Ni3GeSe4 (Fmm2)
functional: MACE-MPA-0 (machine-learned potential)
unit-cell volume: 633.0 Å³
number of atoms in the cell: 32

Rb3TaTe4 (I-43m)
functional: MACE-MPA-0 (machine-learned potential)
unit-cell volume (16 atoms): 706.9 Å³
volume per atom: 44.18 Å³

Mn2VAl3 (P4/mmm)
functional: MACE-MPA-0 (machine-learned potential)
unit-cell volume: 81.82 Å³
number of formula units Z: 1

ScSbSe2S (I4/m)
functional: r2SCAN+rVV10
unit-cell volume: 1159 Å³
number of formula units Z: 8
volume per atom: 28.98 Å³